First-principles data

When BaAg2S2 [I4/mmm] is calculated with r²SCAN, the unit cell volume is 227.1 Å³ and the number of formula units Z is 2.
When GaRhVTi [No. 216] is calculated with HISS, the conventional cell volume is 227.5 Å³, the number of formula units Z is 4 and the volume per atom is 14.22 Å³.
We ran r²SCAN on RuV₅Ge₂ [No. 115] and found that its unit cell volume is 105.4 Å³, its number of formula units Z is 1 and its volume per atom is 13.17 Å³.
We ran r2SCAN-L on Ag₂LiSi [No. 225] and found that its conventional cell volume is 246.7 Å³ and its number of atoms in the cell is 16.
When CrZn4 [I4/m] is calculated with r²SCAN, the unit-cell volume is 143.5 Å³, the number of formula units Z is 2 and the volume per atom is 14.35 Å³.
When Ta₂ZrHfSi₄ [No. 47] is calculated with PET-MAD-S 1.6 (machine-learned potential), the cell volume is 134.3 Å³ and the number of formula units Z is 1.
We ran r²SCAN on PdSrCl₆ [No. 148] and found that its volume of the unit cell (hexagonal axes) is 621.6 Å³, its number of atoms in the cell is 24 and its volume per atom is 25.90 Å³.
When NbW [No. 221] is calculated with GGA-PBE, the unit-cell volume is 33.86 Å³, the number of atoms in the cell is 2 and the volume per atom is 16.93 Å³.